* IrPdNiSi6 [Imm2, No. 44]: PBEsol unit cell volume (Z = 2) 262.8 Å³
* delta-TaN: PET-MAD-S 1.6 (machine-learned potential) cell volume 84.84 Å³, number of atoms in the cell 8, volume per atom 10.61 Å³
* Hf3ZrN3 [R3m, No. 160]: PBEsol volume of the conventional unit cell (hexagonal axes) 275.8 Å³, number of formula units Z 3
* Ge3C [P-4m2]: GFN1-xTB (tight binding) volume of the conventional unit cell (Z = 1) 73.12 Å³, volume per atom 18.28 Å³
* rutile WO2 [P42/mnm]: LDA+U volume of the conventional unit cell 64.88 Å³, number of formula units Z 2
* Ca2O2Br2Cl [Cm]: r2SCAN unit-cell volume (Z = 2) 320.5 Å³
* Li2TaNbO6 [R3, No. 146]: PET-MAD-S 1.6 (machine-learned potential) conventional cell volume (hexagonal axes) 332.4 Å³, number of formula units Z 3
* NdTeSe2O [P4/nmm, No. 129]: SevenNet-l3i5 (machine-learned potential) unit cell volume 236.5 Å³, number of formula units Z 2